Computed values

According to r2SCAN, La2TaVN5 (space group P21) has a spin polarization P at the Fermi energy of 5 %.